Simulation summary

formula; symmetry; theory; result
ScTa4C4; I4/m; r2SCAN; "interband contribution to ε_2 at 0.5 eV 50; interband contribution to ε_2 at 0.75 eV 43; interband contribution to ε_2 at 1 eV 34; interband contribution to ε_2 at 1.25 eV 30; interband contribution to ε_2 at 1.5 eV 27; interband contribution to ε_2 at 2 eV 18"
TiNbC₂; P4/mmm; r2SCAN; "interband contribution to ε_2 at 0.5 eV 16; interband contribution to ε_2 at 0.75 eV 9.6; interband contribution to ε_2 at 1 eV 7.7; interband contribution to ε_2 at 1.25 eV 7.6; interband contribution to ε_2 at 1.5 eV 7.9; interband contribution to ε_2 at 2 eV 8.7"
Sc₃Ni₃Ga; Cmcm; r2SCAN; "interband contribution to ε_2 at 0.5 eV 85; interband contribution to ε_2 at 0.75 eV 53; interband contribution to ε_2 at 1 eV 38; interband contribution to ε_2 at 1.25 eV 30; interband contribution to ε_2 at 1.5 eV 22; interband contribution to ε_2 at 2 eV 17"
Ca₂Ni₃PtSb₄; P-4m2; r2SCAN; "interband contribution to ε_2 at 0.5 eV 63; interband contribution to ε_2 at 0.75 eV 44; interband contribution to ε_2 at 1 eV 28; interband contribution to ε_2 at 1.25 eV 22; interband contribution to ε_2 at 1.5 eV 14; interband contribution to ε_2 at 2 eV 9.2"
ordered ZnGa₁.₅Al₃.₅; P2/m; r2SCAN; "interband contribution to ε_2 at 0.5 eV 267; interband contribution to ε_2 at 0.75 eV 171; interband contribution to ε_2 at 1 eV 120; interband contribution to ε_2 at 1.25 eV 71; interband contribution to ε_2 at 1.5 eV 51; interband contribution to ε_2 at 2 eV 25"
La₆Ni₄RuAl₃Sn; P-6m2; r2SCAN; "interband contribution to ε_2 at 3 eV 14; interband contribution to ε_2 at 5 eV 7.4"
HfIr; Cmcm; r2SCAN; "interband contribution to ε_2 at 3 eV 15; interband contribution to ε_2 at 5 eV 15"
La₂Ir₄CuP₃; P-4m2; r2SCAN; "interband contribution to ε_2 at 0.5 eV 16; interband contribution to ε_2 at 0.75 eV 16; interband contribution to ε_2 at 1 eV 22; interband contribution to ε_2 at 1.25 eV 25; interband contribution to ε_2 at 1.5 eV 20; interband contribution to ε_2 at 2 eV 21"
La₂PtIn₈; P4/mmm; r2SCAN; "interband contribution to ε_2 at 0.5 eV 74; interband contribution to ε_2 at 0.75 eV 49; interband contribution to ε_2 at 1 eV 38; interband contribution to ε_2 at 1.25 eV 34; interband contribution to ε_2 at 1.5 eV 30; interband contribution to ε_2 at 2 eV 26"
IrSnP; P21/c; r2SCAN; "interband contribution to ε_2 at 0.5 eV 66; interband contribution to ε_2 at 0.75 eV 49; interband contribution to ε_2 at 1 eV 28; interband contribution to ε_2 at 1.25 eV 19; interband contribution to ε_2 at 1.5 eV 15; interband contribution to ε_2 at 2 eV 8.7"
Pr₃InO; Pm-3m; r2SCAN; "interband contribution to ε_2 at 3 eV 7.9; interband contribution to ε_2 at 5 eV 8.3"
Ca₂Al₃Si₄; Cmc2₁; r2SCAN; "interband contribution to ε_2 at 0.5 eV 90; interband contribution to ε_2 at 0.75 eV 59; interband contribution to ε_2 at 1 eV 47; interband contribution to ε_2 at 1.25 eV 41; interband contribution to ε_2 at 1.5 eV 38; interband contribution to ε_2 at 2 eV 32"
Y₅RhPd₄; P4/mmm; r2SCAN; "interband contribution to ε_2 at 0.5 eV 36; interband contribution to ε_2 at 0.75 eV 11; interband contribution to ε_2 at 1 eV 11; interband contribution to ε_2 at 1.25 eV 13; interband contribution to ε_2 at 1.5 eV 13; interband contribution to ε_2 at 2 eV 8.1"
EuAuCd; Pnma; r2SCAN; "interband contribution to ε_2 at 3 eV 7.5; interband contribution to ε_2 at 5 eV 5.4"
Ag₅Au; Amm2; r2SCAN; "interband contribution to ε_2 at 0.5 eV 52; interband contribution to ε_2 at 0.75 eV 12; interband contribution to ε_2 at 1 eV 4.8; interband contribution to ε_2 at 1.25 eV 2.6; interband contribution to ε_2 at 1.5 eV 2.5; interband contribution to ε_2 at 2 eV 2.3"
CaIrIn; P-62m; r2SCAN; "interband contribution to ε_2 at 0.5 eV 58; interband contribution to ε_2 at 0.75 eV 34; interband contribution to ε_2 at 1 eV 36; interband contribution to ε_2 at 1.25 eV 35; interband contribution to ε_2 at 1.5 eV 26; interband contribution to ε_2 at 2 eV 20"